Computed values

MS-B86bl predicts that NiCu2 (space group P-3m1) has a unit cell volume (Z = 1) of 33.12 Å³.
SevenNet-l3i5 (machine-learned potential) predicts that CsErCdTe3 (space group Cmcm) has a unit cell volume of 935.0 Å³ and a number of formula units Z of 4.
SevenNet-l3i5 (machine-learned potential) gives monoclinic Sc8Pt4Cu2ZnCd (space group P2/m) a unit cell volume (16 atoms) of 292.9 Å³.
r2SCAN+rVV10 predicts that hexagonal LiBaP (space group P-6m2) has a unit cell volume of 75.27 Å³ and a number of formula units Z of 1.
r2SCAN+U predicts that CsNi2OF5 (space group I-4m2) has a unit cell volume (36 atoms) of 518.8 Å³.
PBEsol gives orthorhombic TaIrRhZn (space group Imm2) a unit cell volume (8 atoms) of 115.8 Å³ and a volume per atom of 14.48 Å³.
r2SCAN+rVV10 predicts that tetragonal BaRu2Sb2 (space group I4/mmm) has a unit cell volume (Z = 2) of 240.7 Å³.
r2SCAN predicts that orthorhombic Cd4SnTe5 (space group Imm2) has a unit cell volume of 744.7 Å³ and a number of formula units Z of 2.
PET-OMat-S (machine-learned potential) gives cubic In3Sn (space group Pm-3m) a unit cell volume of 110.6 Å³ and a number of atoms in the cell of 4.
PET-MAD-S 1.6 (machine-learned potential) predicts that rhombohedral GaAl3PAs3 (space group R3m) has a unit cell volume (hexagonal axes) of 534.6 Å³, a number of atoms in the cell of 24 and a volume per atom of 22.28 Å³.
PBEsol gives orthorhombic GeSi11 (space group Pmm2) a unit cell volume of 243.2 Å³ and a number of atoms in the cell of 12.
r2SCAN+rVV10 gives Cs4RhO4 (space group I4/m) a unit cell volume of 427.7 Å³ and a number of atoms in the cell of 18.
PBEsol gives tetragonal SrCd2PAs (space group P4mm) a unit cell volume of 135.2 Å³ and a number of atoms in the cell of 5.
HSE06 gives Ga2GeS (space group I-42d) a unit cell volume of 357.0 Å³, a number of atoms in the cell of 16 and a volume per atom of 22.31 Å³.
r2SCAN gives Ni2In-type dicobalt germanide a unit cell volume of 69.00 Å³ and a number of atoms in the cell of 6.
AM05 gives tetragonal Ta3C2 (space group P4/mbm) a unit cell volume (10 atoms) of 117.9 Å³.
r2SCAN gives monoclinic NaAlUO5 (space group C2/c) a unit cell volume of 453.4 Å³ and a number of formula units Z of 4.
PET-OMAD-S (machine-learned potential) predicts that wurtzite germanium carbide (space group P63mc) has a unit cell volume of 47.57 Å³, a number of atoms in the cell of 4 and a volume per atom of 11.89 Å³.
r2SCAN+rVV10 gives cubic Na2BeI4 (space group Fd-3m) a unit cell volume of 1816 Å³ and a number of atoms in the cell of 56.
r2SCAN predicts that Nd2O2Te (space group I4/mmm) has a unit cell volume (Z = 2) of 213.6 Å³.
MACE-MPA-0 (machine-learned potential) gives trigonal Si3C (space group P3m1) a unit cell volume (12 atoms) of 176.9 Å³.
r2SCAN+U predicts that cubic BaMoO3 (space group Fm-3m) has a unit cell volume of 548.0 Å³, a number of atoms in the cell of 40 and a volume per atom of 13.70 Å³.
r2SCAN gives NaCdPS4 (space group I-4) a unit cell volume (Z = 2) of 373.2 Å³.
LDA predicts that AlB2-type BaGa2 has a unit cell volume (3 atoms) of 80.62 Å³.
r2SCAN+D3(BJ) gives CdO (space group Fm-3m) a unit cell volume (Z = 4) of 104.3 Å³.
PBE+D3 gives rhombohedral KLiClI (space group R3m) a unit cell volume (hexagonal axes) of 355.2 Å³, a number of atoms in the cell of 12 and a volume per atom of 29.60 Å³.
r2SCAN gives trigonal Ca3Ga3SbSi2O14 (space group P321) a unit cell volume (23 atoms) of 283.6 Å³ and a volume per atom of 12.33 Å³.
PBE+D3(BJ) predicts that monoclinic SnPtS2TeSe (space group Pm) has a unit cell volume of 266.8 Å³ and a number of formula units Z of 2.
PBEsol gives orthorhombic In2GaPAs2 (space group Imm2) a unit cell volume (Z = 2) of 304.2 Å³.
r2SCAN gives CuTlSSe (space group I212121) a unit cell volume (16 atoms) of 383.1 Å³ and a volume per atom of 23.94 Å³.
HSE06 gives monoclinic TaMoIr10 (space group C2/m) a unit cell volume (Z = 2) of 343.6 Å³.
r2SCAN gives triclinic BiNiO(AsO4) (space group P-1) a unit cell volume (16 atoms) of 208.2 Å³.